Computed values

With r2SCAN+rVV10, we obtain for SrYCuTe2Se (Cmcm) (at 300 K) a wavenumber below which modes carry 50% of the heat in a polycrystal with 100 nm grains of 47 1/cm and a wavenumber below which modes carry 90% of the heat in a polycrystal with 100 nm grains of 121 1/cm. Calculations on Fd-3m Ge(111) on P-3m1 Sm2O2S(0001) with r2SCAN+rVV10 with HSE06 band edges (remark: 4f levels left out) yield a VBM of Ge relative to Sm2O2S of 1.39 eV and a CBM of Ge relative to Sm2O2S of -1.87 eV. With r²SCAN, we obtain for Sc4Fe (I4/m) (+1.5% uniaxial strain along [001]) a mean atomic volume of 21.2 Å³/atom. Calculations on La3AsNS (P21/m) with r2SCAN+rVV10 yield an average QTAIM atomic volume of La of 26.4 Å³, an average QTAIM atomic volume of As of 38.6 Å³, an average QTAIM atomic volume of N of 16.6 Å³ and an average QTAIM atomic volume of S of 29.8 Å³. Calculations on YTi2Pt2 (I4/mmm) with r²SCAN yield a shortest Ti–Pt bond length of 2.54 angstrom and a shortest Y–Pt bond length of 3.33 angstrom. Calculations on NiB4 (Cm) with r²SCAN yield a real part of the dielectric constant at a wavelength of 633 nm of 6.0 and an Im(ε) at 633 nm of 10. Calculations on CuGa3As2Se2 (P-4m2) with GGA-PBEsol yield a lowest Γ-point phonon frequency excluding acoustic modes (imaginary reported as negative) of 55.28 1/cm. With r2SCAN shifted to the HSE06 gap, we obtain for SrCu2O3 (Cmmm) a calculated absorption threshold measured from the band-gap energy of 0.56 eV, an optical absorption edge at 10 μm⁻¹ (direct transitions only) of 3.52 eV, a coefficient of direct absorption for 589 nm light of 0.00 per μm and a η_max of an ideal 0.5 μm thick solar cell (direct transitions only) of 1.0 %.